Calculated properties

RbLa2CuTeSe2S (space group Cmcm), element: Cu / a learned potential, harmonic, on a structure that the potential relaxed and DFT didn't / upper edge divided by lower edge of the lowest-frequency gap in the phonon spectrum computed with a machine-learning force field (1 without a gap) 1.32 / ZPE (MLIP) 22.6 meV per atom / vibrational entropy at 298 K from a machine-learning potential 336.8 J/(mol K) / copper phonon band centre from a machine-learned interatomic potential 95 cm⁻¹ / √⟨u²⟩ per Cartesian direction for Cu at T = 298 K (machine-learned force field) 0.146 Å
VCrB4 (space group R-3m) / PET-MAD, harmonic (on a structure that the potential relaxed and DFT didn't) / upper edge divided by lower edge of the lowest-frequency gap in the phonon spectrum computed with a machine-learning force field (1 without a gap) 1 / ZPE (MLIP) 96.9 meV per atom / vibrational entropy at 298 K from a machine-learning potential 65.4 J/(mol K) / harmonic phonon heat capacity at 298 K calculated with a machine-learned potential 91.8 J/(mol K)
Ag₄BaSe₂Te (space group No. 123), element: Ba / PET-MAD, harmonic (on a structure that the potential relaxed and DFT didn't) / upper edge divided by lower edge of the lowest-frequency gap in the phonon spectrum computed with a machine-learning force field (1 without a gap) 1 / ZPE (MLIP) 15.8 meV per atom / vibrational entropy at 298 K from a machine-learning potential 400.0 J/(mol K) / harmonic phonon heat capacity at 298 K calculated with a machine-learned potential 196.0 J/(mol K) / barium phonon band centre from a machine-learned interatomic potential 68 cm⁻¹ / √⟨u²⟩ per Cartesian direction for Ba at T = 298 K (machine-learned force field) 0.129 Å
WCo5P3 (space group Amm2) / a learned potential, harmonic, on a structure that the potential relaxed and DFT didn't / upper edge divided by lower edge of the lowest-frequency gap in the phonon spectrum computed with a machine-learning force field (1 without a gap) 1.07 / ZPE (MLIP) 45.7 meV per atom / vibrational entropy at 298 K from a machine-learning potential 229.5 J/(mol K)
Bi₂Mg₄PbRb (space group No. 123), element: Rb / PET-MAD, harmonic (on a structure that the potential relaxed and DFT didn't) / upper edge divided by lower edge of the lowest-frequency gap in the phonon spectrum computed with a machine-learning force field (1 without a gap) 1.45 / ZPE (MLIP) 24.1 meV per atom / vibrational entropy at 298 K from a machine-learning potential 336.0 J/(mol K) / harmonic phonon heat capacity at 298 K calculated with a machine-learned potential 191.2 J/(mol K) / rubidium phonon band centre from a machine-learned interatomic potential 59 cm⁻¹ / √⟨u²⟩ per Cartesian direction for Rb at T = 298 K (machine-learned force field) 0.170 Å
orthorhombic TiNiSi (space group Pnma) / a learned potential, harmonic, on a structure that the potential relaxed and DFT didn't / upper edge divided by lower edge of the lowest-frequency gap in the phonon spectrum computed with a machine-learning force field (1 without a gap) 1.26 / ZPE (MLIP) 50.4 meV per atom / vibrational entropy at 298 K from a machine-learning potential 66.0 J/(mol K)
Heusler GeMnNi₂ (space group No. 225) / a learned potential, harmonic, on a structure that the potential relaxed and DFT didn't / upper edge divided by lower edge of the lowest-frequency gap in the phonon spectrum computed with a machine-learning force field (1 without a gap) 1.11 / ZPE (MLIP) 31.3 meV per atom / vibrational entropy at 298 K from a machine-learning potential 133.6 J/(mol K)
Ge₂Hf₂Mo (space group No. 127), element: Ge / a learned potential, harmonic, on a structure that the potential relaxed and DFT didn't / upper edge divided by lower edge of the lowest-frequency gap in the phonon spectrum computed with a machine-learning force field (1 without a gap) 1 / ZPE (MLIP) 32.0 meV per atom / vibrational entropy at 298 K from a machine-learning potential 163.0 J/(mol K) / germanium phonon band centre from a machine-learned interatomic potential 217 cm⁻¹ / √⟨u²⟩ per Cartesian direction for Ge at T = 298 K (machine-learned force field) 0.061 Å